{"compound": "Mg2Hf2AsP3", "space_group": "Pm", "method": "PET-OMat-S (machine-learned potential)", "unit cell volume [Å³]": 154.7, "number of formula units Z": 1}
{"compound": "Sr4Li4AsPBi2", "space_group": "P-6m2", "method": "r2SCAN", "cell volume (12 atoms) [Å³]": 314.7}
{"compound": "Sc2TiGaC", "space_group": "P4/mmm", "method": "PBEsol", "cell volume [Å³]": 80.69, "number of atoms in the cell": 5}
{"compound": "(CNCl)(CO2)2", "space_group": "P3m1", "method": "r2SCAN+D4", "cell volume V (9 atoms) [Å³]": 148.6}
{"compound": "Mg2Hg2ZnTe5", "space_group": "I-4m2", "method": "PBEsol", "unit-cell volume [Å³]": 655.6, "number of formula units Z": 2, "volume per atom [Å³]": 32.78}
{"compound": "NbReS2Se2", "space_group": "P3m1", "method": "PBE+D3(BJ)", "conventional cell volume (Z = 1) [Å³]": 113.4}
{"compound": "La12Cu5AlSi3Se9S19", "space_group": "P1", "method": "rev-vdW-DF2", "unit-cell volume (49 atoms) [Å³]": 1124, "volume per atom [Å³]": 22.94}
{"compound": "Hg2SeTe", "space_group": "P3m1", "method": "PBE", "volume of the conventional unit cell [Å³]": 135.5, "number of formula units Z": 1, "volume per atom [Å³]": 33.88}
{"compound": "Li2SbBiO6", "space_group": "R3", "method": "PBEsol", "unit cell volume (hexagonal axes) [Å³]": 357.3, "number of atoms in the cell": 30}
{"compound": "Ga2AsBi", "space_group": "I-42d", "method": "HSE06", "volume of the unit cell (16 atoms) [Å³]": 433.2, "volume per atom [Å³]": 27.08}
{"compound": "Al2S2Te", "space_group": "I41md", "method": "r2SCAN+D4", "cell volume V [Å³]": 504.9, "number of atoms in the cell": 20, "volume per atom [Å³]": 25.24}
{"compound": "half-Heusler TiIrAs", "space_group": "F-43m", "method": "r2SCAN", "volume of the unit cell [Å³]": 205.5, "number of atoms in the cell": 12}